DFT results

At the rVV10 level, CAl4Cl6O in R3m, No. 160 shows a unit cell volume (hexagonal axes, 36 atoms) of 934.9 Å³ and a volume per atom of 25.97 Å³.
According to r2SCAN+rVV10, ZrOTe in P4/nmm, No. 129 has a unit cell volume of 119.5 Å³ and a number of formula units Z of 2.
At the vdW-DF2 level, Sc4TaP3N2 in Imm2, No. 44 shows a cell volume of 324.0 Å³ and a number of formula units Z of 2.
According to DFT-r2SCAN, ScGaN2 in P4/mmm, No. 123 has a unit-cell volume of 42.43 Å³ and a number of formula units Z of 1.
According to DFT-PBEsol, TlCu3Ti2S5 in P21/m, No. 11 has a cell volume V of 732.6 Å³, a number of formula units Z of 4 and a volume per atom of 16.65 Å³.
At the DFT-HSE06 level, La2NiRhO6 in P21/c shows a unit cell volume of 243.8 Å³, a number of atoms in the cell of 20 and a volume per atom of 12.19 Å³.
At the DFT-r2SCAN level, Ba2SnIn in Cm, No. 8 shows a volume of the conventional unit cell of 377.3 Å³ and a number of atoms in the cell of 8.
At the DFT-r2SCAN level, TbH4 in I4/mmm, No. 139 shows a volume of the conventional unit cell of 76.50 Å³ and a number of formula units Z of 2.
According to DFT-r2SCAN, Ti2CoIrSb2 in P-4m2, No. 115 has a conventional cell volume of 108.4 Å³ and a number of atoms in the cell of 6.
According to DFT-r2SCAN, LiZrCo4 in F-43m, No. 216 has a cell volume (24 atoms) of 312.2 Å³ and a volume per atom of 13.01 Å³.
At the DFT-PBE level, hexagonal Ni2In in P63/mmc, No. 194 shows a unit cell volume (6 atoms) of 84.97 Å³ and a volume per atom of 14.16 Å³.
At the r2SCAN+D3(BJ) level, BeCuAgSiS4 in I-4, No. 82 shows a unit cell volume (Z = 2) of 281.3 Å³.
At the BEEF-vdW level, HfNbVN3 in P312, No. 149 shows a unit cell volume (12 atoms) of 129.8 Å³.
According to PET-MAD-S 1.6 (machine-learned potential), ZrTi3N4H4 in I4mm, No. 107 has a cell volume V of 244.4 Å³, a number of formula units Z of 2 and a volume per atom of 10.18 Å³.
According to PET-MAD-S 1.6+D3(BJ) (machine-learned potential), vacancy-ordered double perovskite Cs2SnI6 has a unit cell volume (36 atoms) of 1549 Å³.
At the revTPSS level, CePt in Cmcm, No. 63 shows a unit-cell volume (Z = 4) of 182.2 Å³ and a volume per atom of 22.78 Å³.
According to DFT-r2SCAN, LiNiAl2 in Fm-3m, No. 225 has a volume of the unit cell of 198.9 Å³ and a number of formula units Z of 4.
According to DFT-PBE, Ge3Si in R3m, No. 160 has a volume of the unit cell (hexagonal axes) of 275.8 Å³, a number of formula units Z of 3 and a volume per atom of 22.98 Å³.
At the revPBE level, NiCdSn8 in C222, No. 21 shows a unit cell volume (Z = 2) of 536.8 Å³ and a volume per atom of 26.84 Å³.
At the rev-vdW-DF2 level, GeSi3C3Sn in P3m1 shows a conventional cell volume (16 atoms) of 227.8 Å³.
According to DFT-r2SCAN, Lu2Si2O7 in C2/m, No. 12 has a unit cell volume (22 atoms) of 277.5 Å³.
At the DFT-PBEsol level, PdPtIn2 in P4/mmm shows a unit cell volume of 69.10 Å³ and a number of formula units Z of 1.
At the PET-MAD-S 1.6 (machine-learned potential) level, MgAs2 in I4122 shows a unit-cell volume (Z = 4) of 293.2 Å³.
According to r2SCAN+rVV10, Ti7Mn2 in C2/m, No. 12 has a unit-cell volume of 274.9 Å³ and a number of formula units Z of 2.
According to DFT-HSE06, RbBaAlF6 in P3m1 has a conventional cell volume (9 atoms) of 130.1 Å³ and a volume per atom of 14.46 Å³.
According to DFT-PBEsol, Pd2CuAl in P4/mmm has a cell volume of 53.60 Å³, a number of atoms in the cell of 4 and a volume per atom of 13.40 Å³.
According to DFT-PBEsol, Cd3ZnS3Se in Amm2, No. 38 has a cell volume (16 atoms) of 386.6 Å³ and a volume per atom of 24.16 Å³.
At the DFT-PBE level, CuCoAl2 in Fm-3m, No. 225 shows a conventional cell volume (16 atoms) of 199.1 Å³.
According to MACE-MPA-0 (machine-learned potential), TiNiZnIn in F-43m, No. 216 has a volume of the conventional unit cell (16 atoms) of 243.9 Å³.
According to DFT-HSE06, CaLaAlO4 in Pnma, No. 62 has a unit-cell volume of 420.3 Å³, a number of atoms in the cell of 28 and a volume per atom of 15.01 Å³.
According to DFT-r2SCAN, LaNi2Pt3 in P6/mmm, No. 191 has a conventional cell volume of 101.0 Å³ and a number of formula units Z of 1.
According to DFT-r2SCAN, Ga5P2Sb3 in Imm2, No. 44 has a cell volume (20 atoms) of 501.4 Å³.